| compound | space group | method | remark | result |
|---|---|---|---|---|
| Na2TlPuBr8 | #10 | r²SCAN+rVV10 | - | conventional cell volume (12 atoms) 380.9 Å³ |
| Ti3Pb | #194 | PBEsol | - | conventional cell volume 143.1 Å³; number of atoms in the cell 8 |
| Ti5Re11 | #221 | r²SCAN | - | conventional cell volume (16 atoms) 237.4 Å³; volume per atom 14.84 Å³ |
| Cr2Ti3O8 | #12 | PBEsol | - | conventional cell volume (Z = 2) 262.7 Å³ |
| AlRu | #166 | PBEsol | - | conventional cell volume (hexagonal axes) 79.08 Å³; number of formula units Z 3 |
| Cs2Mo3AsS2 | #38 | PBEsol | - | conventional cell volume (32 atoms) 817.6 Å³ |
| Ti4Ru3In | #123 | r²SCAN | - | conventional cell volume 123.4 Å³; number of atoms in the cell 8 |
| 3C-gallium phosphide | - | GFN1-xTB (tight binding) | - | conventional cell volume 180.2 Å³; number of formula units Z 4; volume per atom 22.53 Å³ |
| Sr3Pd2 | #164 | r²SCAN | - | conventional cell volume (5 atoms) 154.6 Å³ |
| CsAcS2 | P63/mmc | SevenNet-l3i5 (machine-learned potential) | - | conventional cell volume (8 atoms) 285.1 Å³ |
| Sn2As2Te5 | #164 | r²SCAN+rVV10 | - | conventional cell volume 267.5 Å³; number of formula units Z 1 |
| Sn3S2Se2Te2 | #156 | r²SCAN+rVV10 | - | conventional cell volume (Z = 1) 244.6 Å³; volume per atom 27.18 Å³ |
| TaMn4Au | F-43m | LDA | doubtful | conventional cell volume 294.0 Å³; number of formula units Z 4; volume per atom 12.25 Å³ |
| Na3AuO | #221 | MACE-MPA-0 (machine-learned potential) | - | conventional cell volume (5 atoms) 102.4 Å³; volume per atom 20.47 Å³ |
| Li2Ba2ThS5 | #12 | PBEsol | - | conventional cell volume (20 atoms) 482.1 Å³ |
| Cd5MgSSe5 | P3m1 | PET-MAD-S 1.6 (machine-learned potential) | - | conventional cell volume (Z = 1) 333.3 Å³; volume per atom 27.78 Å³ |